formula & space group & method & remark & result \\
\hline
ZnCdTe2 & I-42d, no. 122 & revPBE+D3(BJ) & - & unit cell volume 493.9 Å³; number of formula units Z 4 \\
Mo2WNbSi8 & P4/mmm, no. 123 & DFT (r2SCAN) & - & unit cell volume 164.1 Å³; number of atoms in the cell 12 \\
IrMn2Cr & Fm-3m, no. 225 & DFT-PBEsol & doubtful & unit cell volume (Z = 4) 202.5 Å³; volume per atom 12.66 Å³ \\
ScNbGe & Pnma & DFT (r2SCAN) & - & unit cell volume 226.2 Å³; number of formula units Z 4; volume per atom 18.85 Å³ \\
Bi3Sn2In3Au7 & P3m1, no. 156 & DFT-PBE & - & unit cell volume (Z = 1) 379.1 Å³ \\
WSc2B6 & P6/mmm, no. 191 & DFT (r2SCAN) & - & unit cell volume 83.46 Å³; number of formula units Z 1 \\
Al3Zn2Cd2Cu3Te8Se2 & P1, no. 1 & DFT (r2SCAN) & - & unit cell volume (20 atoms) 555.8 Å³ \\
Ti2Rh2MgZn & C2/m & DFT (r2SCAN) & - & unit cell volume (12 atoms) 186.0 Å³; volume per atom 15.50 Å³ \\
Fe2Na2OSe2 & I4/mmm, no. 139 & DFT-PBEsol & - & unit cell volume (14 atoms) 235.4 Å³; volume per atom 16.82 Å³ \\
fluorite-type In2Pt & - & PET-OMAD-S (machine-learned potential) & - & unit cell volume 259.0 Å³; number of atoms in the cell 12 \\
SnPbSeTe & Pmm2, no. 25 & DFT (r2SCAN) & - & unit cell volume (Z = 2) 251.1 Å³ \\
IrCo2Ni & P4/mmm & DFT-PBE & - & unit cell volume (Z = 1) 47.79 Å³ \\
InLi2Y2 & P4/mbm, no. 127 & DFT-PBEsol & - & unit cell volume (10 atoms) 228.7 Å³ \\
Ru3NbTa2 & Pmma, no. 51 & DFT (r2SCAN) & - & unit cell volume 188.9 Å³; number of formula units Z 2; volume per atom 15.74 Å³ \\
Ba2BiAlTe2Se3 & Pnma & DFT (r2SCAN) & - & unit cell volume (Z = 4) 1208 Å³; volume per atom 33.56 Å³ \\
BiAlO3 & P21/m & MACE-MPA-0 (machine-learned potential) & - & unit cell volume (10 atoms) 139.3 Å³ \\